DFT results

Compound  Space group  Functional  Cell volume (Z = 2) [Å³]  Volume per atom [Å³]
Mn(SeO3)2  P21/c  r2SCAN+U  251.8  13.99